{"compound": "NiCu", "space_group": "Cmmm", "method": "r²SCAN", "energy above the ground-state hull [meV/atom]": 93, "cohesive energy [eV atom⁻¹]": 4.18, "DOS at the Fermi level [per eV per atom]": 0.62, "γ_bare [mJ/(mol K²)]": 2.94, "ρ [g/cm³]": 9.26}